DFT results

According to r2SCAN, wurtzite InSb ([11-20], [0001] shear strain component = +3.38%) has an average nearest-neighbor distance of 2.830 angstrom, a shortest Sb–neighbor distance in the first coordination shell of 2.830 angstrom and a distance from antimony to the furthest atom in its first coordination sphere of 2.847 angstrom.